Simulation summary

Compound	Space group	System	experiment	Method	Remark	Result
C5H6Br2S5	P-1	-	-	r2SCAN+rVV10	-	elastic constant (C11) 19.3 GPa; elastic constant (C12) 1.2 GPa; elastic constant (C13) 4.9 GPa; elastic constant (C22) 29.2 GPa; elastic constant (C23) 5.0 GPa; elastic constant (C33) 26.2 GPa
Ca3SrSb3	P2_13	-	-	r2SCAN+rVV10	metallic, and in good metals electrons carry most of the heat	bulk over shear modulus 2.08; longitudinal sound speed 3.92 km/s; transverse sound speed 2.12 km/s; mean sound speed 2.37 km/s; Debye temperature 224 K; minimum lattice thermal conductivity 0.46 W/(m K)
tetragonal BiOBr	P4/nmm	-	formation enthalpy -297 kJ/mol	PBE0	-	formation energy -1.12 eV/atom
Ni5ZrSb	P4/mmm	-	-	DFT-r2SCAN	-	bulk modulus 156 GPa
PdHf4	I4/mmm	-	-	DFT-r2SCAN	-	elastic constant (C11) 205 GPa; elastic constant (C12) 62.7 GPa; elastic constant (C13) 102 GPa; elastic constant (C33) 125 GPa; elastic constant (C44) 70.7 GPa; elastic constant (C66) 43.0 GPa
Al2EuTe4	P4/nbm	-	-	r2SCAN+rVV10	-	field gradient Vzz (Eu) 4.08 ×10²¹ V/m²; field gradient's asymmetry (Eu) 0.00; quadrupole coupling size (Eu) 89.1 MHz; highest NQR line (Eu) 26.7 MHz; field gradient Vzz (Te) -23.7 ×10²¹ V/m²; field gradient's asymmetry (Te) 0.48
ScRa2O3F	I4mm	at 600 K	-	DFT-r2SCAN	-	frequency below which heat is carried (50%) 41 cm-1; frequency below which heat is carried (90%) 313 cm-1
Zr2CP	P6_3/mmc	-	-	DFT-r2SCAN	-	field gradient Vzz (P) -0.78 ×10²¹ V/m²; field gradient's asymmetry (P) 0.00
ZnIrRhGe	F-43m	-	-	DFT-r2SCAN	-	bulk modulus 225 GPa
Cmcm SnSe(010) on Ia-3 AgSbF6(100)	-	-	-	r2SCAN+rVV10	-	work of separation 0.61 J/m²; shortest distance across 2.56 Å; interface dipole -1.15 eV
Pd3Nb2Se8	Pbam	Cr-for-Nb substitution	-	r2SCAN with HSE06 band edges	-	unpaired electrons (charge 0) 1; unpaired electrons (charge -1) 2
ordered Ga0.5Al0.5P0.25As0.75	P3m1	-1% uniaxial strain along [0001]	-	PET-OMAD-S (machine-learned potential)	-	energy relative to the unstrained cell 0.918 meV/atom; uniaxial stress, positive in tension -1.336 GPa
InAsS3	Pnma	-	-	r2SCAN+rVV10	-	mean Bader charge (In) 1.42 e; mean Bader charge (As) 0.90 e; mean Bader charge (S) -0.78 e
CoRbO2	I-42d	-	-	r2SCAN+U	-	nearest neighbours (Co–O) 1.85 Å; nearest neighbours (Rb–O) 2.92 Å
ordered GeTe0.5Se0.5	Pm	-	-	r2SCAN + SOC	The undoped crystal's own electrons and holes change the coefficient by 10 μV/K or more up to 10¹⁸ per cm³ at 300 K, up to 10¹⁹ at 600 K and up to 10²⁰ at 900 K, and the second set's often at heavier doping and lower temperature too. Those values hang on the gap, and on giving electrons and holes the same relaxation time. r2SCAN usually makes a gap too narrow. HSE06 gives these bands a gap of 0.11 eV	undoped conductivity over relaxation time (300 K) 0.40 ×10¹⁸ per Ω m s; undoped conductivity over relaxation time (600 K) 1.9 ×10¹⁸ per Ω m s; undoped conductivity over relaxation time (900 K) 5.0 ×10¹⁸ per Ω m s
ordered Mg0.2Zn0.8Se0.2Te0.8	Imm2	-	-	DFT-r2SCAN	-	lattice constant a 4.308 Å; lattice constant b 4.310 Å; lattice constant c 30.50 Å; density 5.132 g/cm³; mean distance to the nearest neighbour 2.617 Å; shortest distance from Zn to its first shell of neighbours 2.519 Å